Compound	Space group	Case	Method	Remark	Result
AsCuSe	Pbcn	at 300 kelvin	DFT (r2SCAN)	-	cutoff frequency for 50% of the phonon heat transport 31 1/cm; cutoff frequency for 90% of the phonon heat transport 82 1/cm
Sr2Bi2O5	P21/m	-	DFT (r2SCAN)	-	electron Fröhlich parameter α_e 2.12; polaron binding energy for electrons 108 meV; polaron-renormalized electron effective mass 0.97 m_e; Fröhlich coupling constant α for holes 3.53; h⁺ polaron binding energy 183 meV; mean LO phonon frequency ω_LO 50 meV
EuK2Se5Si	P21/c	-	r2SCAN+rVV10	-	electron effective mass at 2° from [101] 0.77 m_e; electron effective mass at 14° from [10−1] 5.1 m_e; effective electron mass in the b direction 6.4 m_e
Ga4NiSc5	P4/mmm	-	DFT (r2SCAN)	-	formation energy per atom -0.61 eV/atom
BaLa2O4	Fd-3m	Ba vacancy, in the growth that favours it most	r2SCAN with HSE06 band edges	-	formation energy in the +2 charge state with the Fermi level at the valence band maximum 2.55 eV; formation energy in the +1 charge state with the Fermi level at the valence band maximum 3.10 eV; formation energy in the 0 charge state with the Fermi level at the valence band maximum 4.21 eV; formation energy in the -1 charge state with the Fermi level at the valence band maximum 5.33 eV; formation energy in the -2 charge state with the Fermi level at the valence band maximum 6.69 eV
KLiSe3U	Cmcm	-	hybrid DFT (HSE06)	-	calculated minimum direct band gap 2.38 eV
FeLi4O4	P-1	-	r2SCAN+U shifted to the HSE06 gap	-	n_∞ 2.07; electronic dielectric constant 4.27; real refractive index (589 nm) 2.53; long-wavelength birefringence 0.253; birefringence Δn at 589 nm 0.763; direct absorption edge (α = 1 μm⁻¹) 1.90 eV
In2ScZr	Pmmm	-	DFT (r2SCAN)	-	abs(C_Q) for Zr 21.7 MHz; maximum zirconium nuclear quadrupole resonance (NQR) frequency 6.03 MHz; V_zz(In) -14.2 ×10²¹ V/m²; indium electric field gradient (EFG) asymmetry parameter 0.03; abs(C_Q) for In 266 MHz; maximum indium nuclear quadrupole resonance (NQR) frequency 44.3 MHz
HfN6Zr5	P-62m	same cell size and shape as HfZr5O6	TM	-	DOS near E_F (about ±0.4 eV) 0.464 states/eV per atom
AlGa3InP5	R3m	-	PET-OMAD-S (machine-learned potential)	without LO-TO splitting	top zone-centre optical mode 439 1/cm
cubic TmIn3(111)/cubic Cu(111) interface	-	-	r2SCAN+rVV10	-	work of separation per unit area 2.50 J m⁻²; shortest interatomic distance across the interface 2.59 Å; contact potential difference Φ(TmIn3) − Φ(Cu) -0.846 eV
C4H7GaO8	Ibam	-	r2SCAN+rVV10 shifted to the HSE06 gap	-	n_a(589 nm) 1.62; refractive index at 589 nm for light polarized along b 1.60; refractive index at 589 nm for light polarized along c 1.55